Computed values

Crystal & Symmetry & Theory & Cell volume V (12 atoms) [Å³] \\
\hline
CsKNaF3 & P21/m & r2SCAN meta-GGA & 229.3 \\